LDA predicts that SeTeW (P63mc, hexagonal) has a volume of the unit cell of 131.8 Å³, a number of formula units Z of 2 and a volume per atom of 21.96 Å³.

vdW-DF2 gives In2Sn7 (P-31m) a volume of the unit cell (9 atoms) of 296.7 Å³ and a volume per atom of 32.97 Å³.

PET-MAD-S 1.6 (machine-learned potential) predicts that B2GaP3 (Imm2, orthorhombic) has a volume of the unit cell (Z = 2) of 168.9 Å³.

PBEsol gives BaCdMgO6Te (F-43m, cubic) a volume of the unit cell (Z = 4) of 502.2 Å³.

PBEsol predicts that PbSc3 (I4/mmm, tetragonal) has a volume of the unit cell (Z = 2) of 182.1 Å³ and a volume per atom of 22.76 Å³.

SevenNet-l3i5 (machine-learned potential) predicts that LaPdSn (P-62m, hexagonal) has a volume of the unit cell (Z = 3) of 219.3 Å³ and a volume per atom of 24.37 Å³.

r2SCAN predicts that Na2CuPO4 (Pc) has a volume of the unit cell (16 atoms) of 200.6 Å³.

optB88-vdW gives Ge2Sb4Se3Te5 (Cm, monoclinic) a volume of the unit cell of 872.5 Å³ and a number of formula units Z of 2.

HSE06 gives CrSe2 (Pa-3, cubic) a volume of the unit cell (Z = 4) of 229.3 Å³.

r2SCAN predicts that Ge2HfTi (R-3m, rhombohedral) has a volume of the unit cell (hexagonal axes) of 222.9 Å³ and a number of formula units Z of 3.

r2SCAN predicts that Bi15NiO56SbTi15 (C2, monoclinic) has a volume of the unit cell (Z = 2) of 2272 Å³.

r2SCAN predicts that Cu3NiZn2 (C2/m, monoclinic) has a volume of the unit cell (24 atoms) of 284.2 Å³.